## CrTmO4 (I4_122, no. 98)
r2SCAN+U results
effective mass of electrons in the (001) plane: 6.5 m0
effective electron mass in the c direction: 2.3 m0